Computed values

Calculations on Hf4Co2In4Sn [P2/m] with r2SCAN yield a mean spins with what they induce (Co) of 0.75 μB.

With r2SCAN, we obtain for Sr2Pb2GdCu3O8 [P4/mmm] a mean spins with what they induce (Gd) of 6.98 μB.

With r2SCAN+U+rVV10, we obtain for PbMnInCl5 [C2/c] a mean spins with what they induce (Mn) of 5 μB.

With r2SCAN, we obtain for AgPbF6 [P-1] a mean spins with what they induce (Ag) of 1 μB.

With r2SCAN, we obtain for Rh2AsO6 [P42/mnm] a mean spins with what they induce (Rh) of 0.47 μB.

Calculations on NiH2I2 [C2/m] with r2SCAN+U+rVV10 yield a mean spins with what they induce (Ni) of 2 μB.

With r2SCAN+rVV10, we obtain for C6H4CoN4O2 [P2_12_12_1] a mean spins with what they induce (Co) of 3 μB.

With r2SCAN+rVV10, we obtain for AlCrS3 [Cmc21] a mean spins with what they induce (Cr) of 3 μB.

With r2SCAN+U, we obtain for Ca2Mn(BO3)2 [P-1] a mean spins with what they induce (Mn) of 5 μB.

Calculations on AgFe(CO3)2 [R-3] with r2SCAN+U yield a mean spins with what they induce (Fe) of 5 μB.

With r2SCAN, we obtain for Mg6ZnCrO8 [P4/mmm] a mean spins with what they induce (Cr) of 3.97 μB.

With r2SCAN+U+rVV10, we obtain for FeGeF4 [C2/c] a mean spins with what they induce (Fe) of 4 μB.

With r2SCAN+U, we obtain for FrGdW2O8 [C2/c] a mean spins with what they induce (Gd) of 7 μB.

With r2SCAN, we obtain for Ca2MnO4 [I4/mmm] a mean spins with what they induce (Mn) of 2.94 μB.

With r2SCAN, we obtain for GdCuO2 [R-3m] a mean spins with what they induce (Gd) of 7 μB.

Calculations on Na2NiCl5 [P2_1/m] with r2SCAN+U+rVV10 yield a mean spins with what they induce (Ni) of 1 μB.

With r2SCAN, we obtain for MnInO3 [P63cm] a mean spins with what they induce (Mn) of 3.82 μB.

With r2SCAN+U, we obtain for EuMg2 [P6_3/mmc] a mean spins with what they induce (Eu) of 7.51 μB.

Calculations on chromium sulfide bromide (CrSBr) [Pmmn] with r2SCAN+rVV10 yield a mean spins with what they induce (Cr) of 3 μB.

With r2SCAN+U, we obtain for cubic double perovskite La2CoFeO6 a mean spins with what they induce (Fe) of 5 μB.